Simulation summary

* orthorhombic Al2LiN4P (space group Pmn21): DFT (r2SCAN) ρ_calc 3.11 g/cm3, cohesive energy E_c 5.23 eV/atom